Simulation summary

Q: What does MACE-MPA-0+D3(BJ) (machine-learned potential) give for cubic Sr2GaNbO6 (Fm-3m, cubic)?
A: The volume of the unit cell is 501.1 Å³, the number of atoms in the cell is 40 and the volume per atom is 12.53 Å³.

Task: estimate the r2SCAN result for rhombohedral K6Sc7Zr14O14N14 (R3, rhombohedral).
Answer: volume of the unit cell (hexagonal axes) 2170 Å³ and number of atoms in the cell 165

Task: estimate the optPBE-vdW result for orthorhombic PSF3 (Pmn21, orthorhombic).
Answer: volume of the unit cell 186.7 Å³ and number of formula units Z 2

Task: estimate the LDA result for orthorhombic TlIn4I5 (Immm, orthorhombic).
Answer: volume of the unit cell 761.9 Å³ and number of atoms in the cell 20

Task: estimate the PBE+U result for tetragonal Sr2HfTiO6 (P4/mmm, tetragonal).
Answer: volume of the unit cell 133.8 Å³, number of formula units Z 1 and volume per atom 13.38 Å³

Task: estimate the PBEsol result for RuPdAs (F-43m).
Answer: volume of the unit cell 186.5 Å³, number of atoms in the cell 12 and volume per atom 15.54 Å³

Task: estimate the r2SCAN result for triclinic Y2W2O7(TeO3)2 (P-1, triclinic).
Answer: volume of the unit cell (Z = 2) 504.3 Å³ and volume per atom 13.27 Å³

Q: What does r2SCANh give for Lu2Ni2O7 (Fd-3m)?
A: The volume of the unit cell (88 atoms) is 902.0 Å³ and the volume per atom is 10.25 Å³.

Q: What does LDA give for NiIrSi (Pnma)?
A: The volume of the unit cell (12 atoms) is 142.0 Å³.

Q: What does HSE06 give for tetragonal Ca2PoTe (P4/mmm, tetragonal)?
A: The volume of the unit cell (Z = 1) is 134.9 Å³ and the volume per atom is 33.71 Å³.

Task: estimate the HSE06 result for hexagonal CrSnO2 (P63/mmc, hexagonal).
Answer: volume of the unit cell (8 atoms) 105.6 Å³

Q: What does r2SCAN give for LiBiCl6 (P312)?
A: The volume of the unit cell (8 atoms) is 202.1 Å³.